r²SCAN+rVV10 predicts that Ba₂PdAg₃Bi₄ (space group P-4m2) has a Vzz at the Ba nucleus of -1.26 ×10²¹ V/m², an asymmetry parameter η of the Ba EFG tensor of 0.11, a Ba quadrupolar coupling constant CQ (absolute value) of 7.20 MHz, a max. NQR freq. (Ba) of 3.61 MHz, a Vzz at the Pd nucleus of 0.66 ×10²¹ V/m² and an asymmetry parameter η of the Pd EFG tensor of 0.00.
r²SCAN+rVV10 predicts that Sr2AgSb (space group Amm2) has a Vzz at the Ag nucleus of 13.5 ×10²¹ V/m², an asymmetry parameter η of the Ag EFG tensor of 0.25, a Vzz at the Sb nucleus of -12.0 ×10²¹ V/m², an asymmetry parameter η of the Sb EFG tensor of 0.13, a Sb quadrupolar coupling constant CQ (absolute value) of 158 MHz and a max. NQR freq. (Sb) of 47.2 MHz.
r2SCAN predicts that HfZnGa (space group Imma) has a Vzz at the Zn nucleus of 3.57 ×10²¹ V/m², an asymmetry parameter η of the Zn EFG tensor of 0.61, a Zn quadrupolar coupling constant CQ (absolute value) of 10.5 MHz, a max. NQR freq. (Zn) of 2.97 MHz, a Vzz at the Ga nucleus of 5.81 ×10²¹ V/m² and an asymmetry parameter η of the Ga EFG tensor of 0.38.
r²SCAN+U predicts that alluaudite NaFe₃(PO₄)₃ has a Vzz at the Na nucleus of -1.69 ×10²¹ V/m², an asymmetry parameter η of the Na EFG tensor of 0.94, a Na quadrupolar coupling constant CQ (absolute value) of 4.24 MHz and a max. NQR freq. (Na) of 2.42 MHz.
r²SCAN+rVV10 gives Ta₂NbTe₆ (space group C2/m) a Vzz at the Ta nucleus of -13.7 ×10²¹ V/m², an asymmetry parameter η of the Ta EFG tensor of 0.94, a Ta quadrupolar coupling constant CQ (absolute value) of 1050 MHz, a max. NQR freq. (Ta) of 204 MHz, a Vzz at the Nb nucleus of -5.35 ×10²¹ V/m² and an asymmetry parameter η of the Nb EFG tensor of 0.83.
r2SCAN gives Fr₂ZnGe (space group Cmcm) a Vzz at the Fr nucleus of -11.7 ×10²¹ V/m², an asymmetry parameter η of the Fr EFG tensor of 0.22, a Vzz at the Zn nucleus of -13.8 ×10²¹ V/m², an asymmetry parameter η of the Zn EFG tensor of 0.35, a Zn quadrupolar coupling constant CQ (absolute value) of 40.8 MHz and a max. NQR freq. (Zn) of 12.0 MHz.
r²SCAN+rVV10 gives PbRuCl₆ (space group C2/m) a Vzz at the Pb nucleus of -18.9 ×10²¹ V/m², an asymmetry parameter η of the Pb EFG tensor of 0.19, a Vzz at the Ru nucleus of 15.7 ×10²¹ V/m², an asymmetry parameter η of the Ru EFG tensor of 0.87, a Ru quadrupolar coupling constant CQ (absolute value) of 174 MHz and a max. NQR freq. (Ru) of 47.1 MHz.
r2SCAN gives CsPF₆ (cesium hexafluorophosphate) (space group R-3m) a Vzz at the Cs nucleus of 4.78 ×10²¹ V/m², an asymmetry parameter η of the Cs EFG tensor of 0.00, a Cs quadrupolar coupling constant CQ (absolute value) of 0.396 MHz, a max. NQR freq. (Cs) of 0.085 MHz, a Vzz at the P nucleus of -0.023 ×10²¹ V/m² and an asymmetry parameter η of the P EFG tensor of 0.00.